formula & symmetry & method & result \\
\hline
Cu$_{3}$AsS$_{4}$ & Pmn2$_{1}$, #31 & r2SCAN+rVV10 & volume of the conventional unit cell (Z = 2) 285.8 Å³; volume per atom 17.86 Å³ \\
NiPtGe & P4/nmm, #129 & r²SCAN & unit cell volume 81.48 Å³; number of formula units Z 2 \\
Rb$_{2}$Br$_{3}$ClF$_{2}$ & R3m, #160 & r²SCAN & volume of the conventional unit cell (hexagonal axes, Z = 3) 862.6 Å³; volume per atom 35.94 Å³ \\
Ca$_{2}$LaPt$_{2}$PdCd$_{3}$ & Amm2, #38 & r²SCAN & unit-cell volume 408.8 Å³; number of atoms in the cell 18; volume per atom 22.71 Å³ \\
NaEuMo2O8 & I-4 & r²SCAN & cell volume (24 atoms) 310.8 Å³ \\
D022 vanadium trialuminide & - & r²SCAN & cell volume 115.5 Å³; number of formula units Z 2 \\
MgB$_{8}$O$_{6}$ & R-3m, #166 & r²SCAN & unit cell volume (hexagonal axes) 407.3 Å³; number of atoms in the cell 45 \\
BaGd$_{12}$Cu$_{3}$O$_{23}$F & P1, #1 & HSE06 & conventional cell volume (Z = 1) 565.2 Å³; volume per atom 14.13 Å³ \\
Ti$_{2}$PtAu & P4/mmm, #123 & MS-PBEl & unit cell volume 62.74 Å³; number of atoms in the cell 4 \\
Ga$_{8}$P$_{3}$As$_{5}$ & R3m, #160 & RPBE & cell volume V (hexagonal axes) 1145 Å³; number of formula units Z 3; volume per atom 23.86 Å³ \\
C$_{26}$H$_{26}$O$_{2}$N$_{10}$S$_{14}$ & P-1, #2 & HSE06+D3 & volume of the conventional unit cell (Z = 1) 955.5 Å³; volume per atom 12.25 Å³ \\
Ti$_{2}$RhNiAg$_{2}$Al$_{2}$ & F222, #22 & r²SCAN & volume of the unit cell (64 atoms) 968.7 Å³ \\
Ta$_{4}$Fe$_{4}$Si$_{7}$ & I4/mmm, #139 & r²SCAN & unit-cell volume (60 atoms) 783.6 Å³ \\
RuSi$_{2}$ & Fm-3m, #225 & PBEsol & volume of the unit cell 178.3 Å³; number of formula units Z 4 \\
delafossite LaCuO$_{2}$ & - & r²SCAN & unit cell volume (hexagonal axes, Z = 3) 217.0 Å³ \\
Ag$_{2}$CdGeSeTe$_{3}$ & Ama2, #40 & PET-OMat-S (machine-learned potential) & volume of the unit cell (Z = 4) 1015 Å³ \\